r²SCAN+U run on Fe6O7F5 in C2 finished: rms displacement at 298 K (F, a) = 0.084 Å, rms displacement at 298 K (F, b) = 0.101 Å, rms displacement at 298 K (F, c) = 0.094 Å
HSE06+SOC run on Li2CeN2 in P-3m1, electrons (remark: The electrons are so heavy that they may hop rather than move in bands, which the calculation assumes) finished: Seebeck coefficient at 600 K (doping 1e+18 per cm³) = -878 μV/K, Seebeck coefficient at 600 K (doping 1e+19 per cm³) = -679 μV/K, Seebeck coefficient at 600 K (doping 1e+20 per cm³) = -481 μV/K, Seebeck coefficient at 600 K (doping 1e+21 per cm³) = -283 μV/K
r²SCAN with HSE06 band edges run on ZnTi(BO3)2 in P21/c, monoclinic, Zn-site Co (remark: further charges may be stable; Its formation energy is below zero at every Fermi level, so either the crystal takes up this defect in bulk, or a competing phase that would limit it isn't listed) finished: zero phonon line (electron capture at charge +1) = 2.67 eV, relaxation energy (electron capture at charge +1) = 0.80 eV, mean phonon energy (electron capture at charge +1) = 86 meV, lower bound on the Huang Rhys factor (electron capture at charge +1) = 9.3, classical barrier to nonradiative capture (electron capture at charge +1) = 1.09 eV, emission peak if radiative (electron capture at charge +1) = 1.87 eV
r²SCAN+SOC run on Ag2CdSnTe2Se2 in Fmm2, orthorhombic (remark: The undoped crystal's own electrons and holes change the coefficient by 10 μV/K or more up to 10¹⁹ per cm³ at 300 K, up to 10²⁰ at 600 K and up to 10²⁰ at 900 K, and the second set's often at heavier doping and lower temperature too. Those values, of which some even have their sign reversed, hang on the gap, and on giving electrons and holes the same relaxation time. r2SCAN usually makes a gap too narrow. HSE06 gives these bands a gap of 0.35 eV) finished: undoped Seebeck coefficient (c, 300 K) = -89 μV/K, undoped Seebeck coefficient (c, 600 K) = -96 μV/K, undoped Seebeck coefficient (c, 900 K) = -107 μV/K
r²SCAN run on Ag2NpO4 in C2/m, monoclinic finished: nearest neighbours (Np–O) = 1.92 Å, nearest neighbours (Ag–O) = 2.12 Å
r²SCAN run on La6MgIn5 in Cmmm finished: field gradient Vzz (Mg) = -0.15 ×10²¹ V/m², field gradient's asymmetry (Mg) = 0.42, quadrupole coupling size (Mg) = 0.732 MHz, highest NQR line (Mg) = 0.213 MHz
r²SCAN run on MgIr2Sn in Fm-3m, cubic finished: unscreened plasma energy of free electrons = 4.34 eV, lowest plasmon = 17.99 eV, sunlight absorbed by an opaque piece = 47 %, daylight through a 10 nm film = 27 %, mean interband ε2 from 800 to 2500 nm = 28
PET-OMAD-S (machine-learned potential) run on BaPbTe2 in P4/mmm, tetragonal finished: lowest optical phonon at the zone centre (negative if imaginary) = -48.59 cm⁻¹
HSE06 run on Fe2(SeO3)3 in P63/m, hexagonal finished: formation energy = -1.10 eV per atom [experimental value: Fe2(SeO3)3 (phase not stated): formation enthalpy -1706.2 kJ/mol (298 K)]
HSE06 run on HfTa2N in P4/nmm, tetragonal finished: elastic constant C33 = 389.4 GPa, elastic constant C44 = 103.0 GPa, Poisson's ratio (Hill average) = 0.322, longitudinal speed of sound in a polycrystal = 4.811 km/s, transverse speed of sound in a polycrystal = 2.466 km/s, elastic Debye temperature = 332.5 K
r²SCAN run on GeSi2O6 in C2/c, monoclinic, (110) facet finished: surface energy = 0.67 J/m²
r²SCAN+D3(BJ) run on AgHg2GaSe2S2 in Fmm2, orthorhombic (remark: doubtful: it includes the strain energy of another functional's geometry) finished: energy of mixing from AgHg2GaSe4 and AgHg2GaS4 in the I-42m structure = 4.588 meV/atom